First-principles data

BaSn2Cl6 [P21/c] / HSE06+D3 / cell volume 980.6 Å³ / number of atoms in the cell 36
HfTaPdSi2 [Cm] / MACE-MPA-0 (machine-learned potential) / cell volume (10 atoms) 157.2 Å³
Al2S3 [Imm2] / LDA / cell volume (Z = 2) 204.8 Å³
LuSc3N4 [P4/mmm] / LDA / cell volume (Z = 1) 90.44 Å³
strontianite (strontium carbonate) [Pnma] / r²SCAN / cell volume (Z = 4) 258.2 Å³
pyrite-type CdSe2 / PET-MAD-S 1.6 (machine-learned potential) / cell volume 297.2 Å³ / number of atoms in the cell 12
NaBiF4 (sodium bismuth fluoride) [R-3m] / r²SCAN / cell volume (hexagonal axes) 268.4 Å³ / number of formula units Z 3 / volume per atom 14.91 Å³
Sc2InGaO6 [R3] / MACE-MPA-0 (machine-learned potential) / cell volume (hexagonal axes, 30 atoms) 353.4 Å³
NaAlSi [P4/nmm] / WC / cell volume (Z = 2) 124.2 Å³
Pb3SSeTe [C2/m] / r2SCAN+rVV10 / cell volume (24 atoms) 711.4 Å³ / volume per atom 29.64 Å³
Sc6Ga2N [Fm-3m] / r²SCAN / cell volume (Z = 4) 676.1 Å³ / volume per atom 18.78 Å³
Cu3BiTe4 [P-43m] / PBEsol / cell volume (8 atoms) 222.8 Å³ / volume per atom 27.85 Å³
B2 CoFe / SevenNet-l3i5 (machine-learned potential) / cell volume 22.96 Å³ / number of atoms in the cell 2
Ta2Nb2W5 [Immm] / HSE06 / cell volume 298.9 Å³ / number of formula units Z 2
Ti2WAl [P4/mmm] / PBEsol / cell volume (4 atoms) 63.01 Å³ / volume per atom 15.75 Å³
GeF3 [R-3] / r2SCAN+rVV10 / cell volume (hexagonal axes) 310.6 Å³ / number of atoms in the cell 24
Mg2TiSnO6 [R3] / PBEsol / cell volume (hexagonal axes, 30 atoms) 323.7 Å³ / volume per atom 10.79 Å³
HfFe4Pd [F-43m] / MS1 / cell volume 316.3 Å³ / number of formula units Z 4 / volume per atom 13.18 Å³
ytterbium chromite orthochromite / r²SCAN / cell volume (Z = 4) 212.8 Å³
HfCoAs [Pnma] / r²SCAN / cell volume (Z = 4) 175.7 Å³
Gd2Ni2Al [Immm] / r²SCAN / cell volume (Z = 2) 190.4 Å³
PbPtS4 [P-3m1] / r2SCAN+rVV10 (remark: doubtful: it relaxed to a cell whose proportions differ from the given one's by over 8%) / cell volume (Z = 1) 127.5 Å³
Mg2Pb2TeSSe2 [P-1] / r²SCAN / cell volume 410.6 Å³ / number of atoms in the cell 16
ScV2B2O [Cmmm] / PBE / cell volume (Z = 2) 119.5 Å³